Computed values

| formula | symmetry | case | method | remark | result |
|---|---|---|---|---|---|
| Sn<sub>3</sub>GeO<sub>8</sub> | Immm, #71 | positive charge carriers (holes) | HSE06 with spin–orbit coupling | - | Seebeck coefficient at 900 K and a carrier concentration of 1e+18 cm⁻³ 700 uV/K; Seebeck coefficient at 900 K and a carrier concentration of 1e+19 cm⁻³ 502 uV/K; Seebeck coefficient at 900 K and a carrier concentration of 1e+20 cm⁻³ 308 uV/K; Seebeck coefficient at 900 K and a carrier concentration of 1e+21 cm⁻³ 140 uV/K |
| Ca2Zn2P3 | C2/m | holes | r2SCAN with spin–orbit coupling | The undoped crystal's own electrons and holes change the coefficient by 10 μV/K or more up to 10¹⁸ per cm³ at 600 K and up to 10¹⁹ at 900 K, and the second set's often at heavier doping and lower temperature too. Those values hang on the gap, and on giving electrons and holes the same relaxation time. r2SCAN usually makes a gap too narrow. HSE06 gives these bands a gap of 0.98 eV | Seebeck coefficient at 900 K and a carrier concentration of 1e+18 cm⁻³ 84 uV/K; Seebeck coefficient at 900 K and a carrier concentration of 1e+19 cm⁻³ 322 uV/K; Seebeck coefficient at 900 K and a carrier concentration of 1e+20 cm⁻³ 205 uV/K; Seebeck coefficient at 900 K and a carrier concentration of 1e+21 cm⁻³ 41 uV/K |
| GaAgGeSe<sub>4</sub> | I-4, #82 | n-type carriers | HSE06 with spin–orbit coupling | - | Seebeck coefficient at 900 K and a carrier concentration of 1e+18 cm⁻³ -460 uV/K; Seebeck coefficient at 900 K and a carrier concentration of 1e+19 cm⁻³ -272 uV/K; Seebeck coefficient at 900 K and a carrier concentration of 1e+20 cm⁻³ -148 uV/K; Seebeck coefficient at 900 K and a carrier concentration of 1e+21 cm⁻³ -96 uV/K |
| CdMgSe<sub>2</sub> | Cm, #8 | n-type carriers | r2SCAN with spin–orbit coupling | - | Seebeck coefficient at 900 K and a carrier concentration of 1e+18 cm⁻³ -415 uV/K; Seebeck coefficient at 900 K and a carrier concentration of 1e+19 cm⁻³ -225 uV/K; Seebeck coefficient at 900 K and a carrier concentration of 1e+20 cm⁻³ -80 uV/K |
| AgNbO<sub>7</sub>Se<sub>2</sub> | Cmcm, #63 | positive charge carriers (holes) | r2SCAN with spin–orbit coupling | The holes are so heavy that they may hop rather than move in bands, which the calculation assumes | Seebeck coefficient at 900 K and a carrier concentration of 1e+18 cm⁻³ 783 uV/K; Seebeck coefficient at 900 K and a carrier concentration of 1e+19 cm⁻³ 594 uV/K; Seebeck coefficient at 900 K and a carrier concentration of 1e+20 cm⁻³ 395 uV/K; Seebeck coefficient at 900 K and a carrier concentration of 1e+21 cm⁻³ 193 uV/K |
| Sn<sub>2</sub>HgMgAs<sub>4</sub> | I-4, #82 | positive charge carriers (holes) | r2SCAN with spin–orbit coupling | The undoped crystal's own electrons and holes change the coefficient by 10 μV/K or more up to 10¹⁸ per cm³ at 300 K, up to 10¹⁹ at 600 K and up to 10²⁰ at 900 K, and the second set's often at heavier doping and lower temperature too. Those values, of which some even have their sign reversed, hang on the gap, and on giving electrons and holes the same relaxation time. r2SCAN usually makes a gap too narrow. HSE06 gives these bands a gap of 0.41 eV | Seebeck coefficient at 900 K and a carrier concentration of 1e+18 cm⁻³ -66 uV/K; Seebeck coefficient at 900 K and a carrier concentration of 1e+19 cm⁻³ 86 uV/K; Seebeck coefficient at 900 K and a carrier concentration of 1e+20 cm⁻³ 255 uV/K; Seebeck coefficient at 900 K and a carrier concentration of 1e+21 cm⁻³ 118 uV/K |
| Li2GeF6 | P42/mnm | electrons | r2SCAN with spin–orbit coupling | - | Seebeck coefficient at 900 K and a carrier concentration of 1e+18 cm⁻³ -615 uV/K; Seebeck coefficient at 900 K and a carrier concentration of 1e+19 cm⁻³ -417 uV/K; Seebeck coefficient at 900 K and a carrier concentration of 1e+20 cm⁻³ -226 uV/K; Seebeck coefficient at 900 K and a carrier concentration of 1e+21 cm⁻³ -72 uV/K |
| Sr2P2S6 | P21/c | holes | r2SCAN with spin–orbit coupling | - | Seebeck coefficient at 900 K and a carrier concentration of 1e+18 cm⁻³ 769 uV/K; Seebeck coefficient at 900 K and a carrier concentration of 1e+19 cm⁻³ 570 uV/K; Seebeck coefficient at 900 K and a carrier concentration of 1e+20 cm⁻³ 372 uV/K; Seebeck coefficient at 900 K and a carrier concentration of 1e+21 cm⁻³ 175 uV/K |
| Nd<sub>2</sub>O<sub>4</sub> | C2/m, #12 | n-type carriers | r2SCAN with spin–orbit coupling | - | Seebeck coefficient at 900 K and a carrier concentration of 1e+18 cm⁻³ -747 uV/K; Seebeck coefficient at 900 K and a carrier concentration of 1e+19 cm⁻³ -549 uV/K; Seebeck coefficient at 900 K and a carrier concentration of 1e+20 cm⁻³ -353 uV/K; Seebeck coefficient at 900 K and a carrier concentration of 1e+21 cm⁻³ -172 uV/K |
| SnBa<sub>3</sub>O | Imma, #74 | n-type carriers | HSE06 with spin–orbit coupling | - | Seebeck coefficient at 900 K and a carrier concentration of 1e+18 cm⁻³ 23 uV/K; Seebeck coefficient at 900 K and a carrier concentration of 1e+19 cm⁻³ 6 uV/K; Seebeck coefficient at 900 K and a carrier concentration of 1e+20 cm⁻³ -99 uV/K; Seebeck coefficient at 900 K and a carrier concentration of 1e+21 cm⁻³ -94 uV/K |
| MgCd3Te4 | Amm2 | electrons | HSE06 with spin–orbit coupling | - | Seebeck coefficient at 900 K and a carrier concentration of 1e+18 cm⁻³ -374 uV/K; Seebeck coefficient at 900 K and a carrier concentration of 1e+19 cm⁻³ -189 uV/K; Seebeck coefficient at 900 K and a carrier concentration of 1e+20 cm⁻³ -68 uV/K |
| TlBF<sub>4</sub> | Pnma, #62 | n-type carriers | r2SCAN with spin–orbit coupling | - | Seebeck coefficient at 900 K and a carrier concentration of 1e+18 cm⁻³ -703 uV/K; Seebeck coefficient at 900 K and a carrier concentration of 1e+19 cm⁻³ -505 uV/K; Seebeck coefficient at 900 K and a carrier concentration of 1e+20 cm⁻³ -309 uV/K; Seebeck coefficient at 900 K and a carrier concentration of 1e+21 cm⁻³ -129 uV/K |
| KCa<sub>4</sub>B<sub>3</sub>O<sub>9</sub> | Ama2, #40 | positive charge carriers (holes) | HSE06 with spin–orbit coupling | The holes are so heavy that they may hop rather than move in bands, which the calculation assumes | Seebeck coefficient at 900 K and a carrier concentration of 1e+18 cm⁻³ 766 uV/K; Seebeck coefficient at 900 K and a carrier concentration of 1e+19 cm⁻³ 567 uV/K; Seebeck coefficient at 900 K and a carrier concentration of 1e+20 cm⁻³ 368 uV/K; Seebeck coefficient at 900 K and a carrier concentration of 1e+21 cm⁻³ 166 uV/K |
| MgSnO3 | R3c | electrons | r2SCAN with spin–orbit coupling | - | Seebeck coefficient at 900 K and a carrier concentration of 1e+18 cm⁻³ -494 uV/K; Seebeck coefficient at 900 K and a carrier concentration of 1e+19 cm⁻³ -299 uV/K; Seebeck coefficient at 900 K and a carrier concentration of 1e+20 cm⁻³ -126 uV/K |
| AgZn2AlTe4 | I-42m | electrons | r2SCAN with spin–orbit coupling | - | Seebeck coefficient at 900 K and a carrier concentration of 1e+18 cm⁻³ -432 uV/K; Seebeck coefficient at 900 K and a carrier concentration of 1e+19 cm⁻³ -253 uV/K; Seebeck coefficient at 900 K and a carrier concentration of 1e+20 cm⁻³ -146 uV/K |
| Ba2CaWO6 | I4/m | electrons | r2SCAN with spin–orbit coupling | - | Seebeck coefficient at 900 K and a carrier concentration of 1e+18 cm⁻³ -746 uV/K; Seebeck coefficient at 900 K and a carrier concentration of 1e+19 cm⁻³ -547 uV/K; Seebeck coefficient at 900 K and a carrier concentration of 1e+20 cm⁻³ -350 uV/K; Seebeck coefficient at 900 K and a carrier concentration of 1e+21 cm⁻³ -164 uV/K |